- monoclinic ZnAs2: r2SCAN average longitudinal optical (LO) phonon energy 22 meV
- BaAg2GeS4 (I222, no. 23): r2SCAN average longitudinal optical (LO) phonon energy 22 meV